First-principles data

According to r2SCAN, PdPt5GeSi5 (Pm) has a unit cell volume of 176.9 Å³ and a number of formula units Z of 1.

According to r²SCAN+rVV10, Sr2TeI2 (P-3m1) has a unit cell volume of 209.8 Å³, a number of formula units Z of 1 and a volume per atom of 41.95 Å³.